We ran r2SCAN+rVV10 on selenium disulfide (SeS₂) [P1] and found that its unit-cell volume is 169.1 Å³, its number of atoms in the cell is 6 and its volume per atom is 28.19 Å³.
We ran PET-MAD-S 1.6 (machine-learned potential) on Cu₄Pb₃CaAs₄F₄ [I4mm] and found that its volume of the unit cell (Z = 2) is 569.7 Å³ and its volume per atom is 17.80 Å³.
When FeCs₃S₃ [P6₃/m] is calculated with DFT-r2SCAN, the unit-cell volume is 587.7 Å³, the number of formula units Z is 2 and the volume per atom is 41.98 Å³.
We ran DFT-PBE on Zr2GeSi3N8 [C2/m] and found that its unit cell volume is 297.8 Å³, its number of atoms in the cell is 28 and its volume per atom is 10.64 Å³.
We ran DFT-PBEsol on TlIF₆ [R3̄m] and found that its cell volume (hexagonal axes, 24 atoms) is 445.7 Å³ and its volume per atom is 18.57 Å³.
When LaYBiO2 [P4/mmm] is calculated with DFT-r2SCAN, the unit cell volume (10 atoms) is 218.6 Å³ and the volume per atom is 21.86 Å³.
We ran DFT-r2SCAN on Sn3P4 [P-43m] and found that its volume of the unit cell is 176.7 Å³ and its number of atoms in the cell is 7.
We ran WC on SnCdBa [P6₃mc] and found that its cell volume V (6 atoms) is 184.6 Å³.
We ran DFT-PBEsol on Bi₂AuCd₇Pd₈ [C2] and found that its cell volume (36 atoms) is 636.0 Å³ and its volume per atom is 17.67 Å³.
When GaAlIn₂P₃As [Cm] is calculated with MACE-MPA-0+D3(BJ) (machine-learned potential), the unit cell volume is 377.1 Å³, the number of formula units Z is 2 and the volume per atom is 23.57 Å³.
We ran PET-OMat-S (machine-learned potential) on CrAuZn2 [P4/mmm] (remark: not the ground state) and found that its cell volume (4 atoms) is 61.46 Å³.
We ran DFT (LDA) on hexagonal diamond silicon and found that its unit cell volume is 78.65 Å³, its number of atoms in the cell is 4 and its volume per atom is 19.66 Å³.